First-principles data

We ran r2SCAN on Y₁₀Pt₅Bi [I422, no. 97] and found that its total spin moment is 0.00 μB/formula unit.
When CsCoHfF₇ [Cmcm, no. 63] is calculated with PBE+U (remark: another spin order may be lower), the total spin moment is 3.0 μB per formula unit.
We ran PBE on V₃B₄C [R-3m, no. 166] and found that its magnetic moment is 0.00 μB per formula unit.
When TiFeRhGe [F-43m] is calculated with r2SCAN (remark: other calculations of this phase find no net moment), the net magnetic moment is 1.04 μB/formula unit.
When Ba₂PtSiO₆ [P2₁/c, no. 14] is calculated with r2SCAN, the total magnetic moment per formula unit is 0.00 μB.
When CeAgSn [P6₃mc, no. 186] is calculated with r2SCAN, the net moment is 0.00 μB/formula unit.
We ran r2SCAN on WVSe₂Te₂ [P-6m2, no. 187] (remark: another spin order may be lower) and found that its magnetic moment is 1.06 μB/formula unit.
When Fe2GeO4 [Fd-3m] is calculated with r2SCAN+D4, the total spin moment is 8.00 μB/formula unit.
We ran r2SCAN on Ba2O(O2) [P63/mmc] and found that its magnetic moment is 0.00 μB/formula unit.
When LaCrGe₃ [P6₃/mmc, no. 194] is calculated with PBEsol (remark: other calculations of this phase find no net moment), the total magnetic moment is 1.24 μB/formula unit.
We ran HSE03 on Sn₂FeNbO₆ [P4/mmm, no. 123] (remark: another spin order may be lower) and found that its total magnetic moment per formula unit is 5.0 μB.
When SrMo₂O₇ [Fmm2, no. 42] is calculated with r2SCAN, the net moment is 0.00 μB/formula unit.
We ran PBE on MnIrSn [F-43m, no. 216] (remark: in its own antiferromagnetic order) and found that its net magnetic moment is 0.00 μB per formula unit.
When K₂CdGeS₄ [C2, no. 5] is calculated with r2SCAN, the total spin moment per formula unit is 0.00 μB.
When Fe₁₃Co₃ [P4/mmm, no. 123] is calculated with r2SCAN, the total magnetic moment is 39.8 μB/formula unit.
When CaCo₃V₄O₁₂ [Im-3, no. 204] is calculated with PBEsol, the magnetic moment per formula unit is 7.8 μB.
We ran PBE on Ba₂Ir [I4/mcm, no. 140] and found that its magnetic moment is 0.00 μB per formula unit.
When HgCl2 [P63/mmc] is calculated with HSE06+D3, the net magnetic moment is 0.00 μB/formula unit.
We ran r2SCAN+rVV10 on CsEu₂Br₄Cl [I4/mcm, no. 140] (remark: the magnetic order is undecided) and found that its total spin moment is 14.0 μB per formula unit.
When Sr₃Ag₁₃In₂ [Cmmm, no. 65] is calculated with r2SCAN, the magnetic moment is 0.00 μB per formula unit.
We ran r2SCAN+rVV10 on Ge₂SiP₄ [I-42m, no. 121] and found that its total magnetic moment is 0.00 μB/formula unit.
When B₃As₂P [Cmc2₁, no. 36] is calculated with HSE06+D3, the net magnetic moment is 0.00 μB per formula unit.
We ran r2SCAN on ReTeS [F-43m, no. 216] and found that its magnetic moment is 0.00 μB/formula unit.
When Sr₂TiRuO₆ [I4/m, no. 87] is calculated with AM05, the net moment is 1.87 μB/formula unit.